When Zn₂CaSb₂ (No. 164) is calculated with r2SCAN meta-GGA, the cell volume V is 127.8 Å³ and the number of formula units Z is 1.